When zinc-blende CdSe in F-43m is calculated with r²SCAN, the unit-cell volume (Z = 4) is 231.8 Å³ and the volume per atom is 28.98 Å³. We ran HISS on Sc2HfO in #65 and found that its unit-cell volume is 139.2 Å³ and its number of atoms in the cell is 8.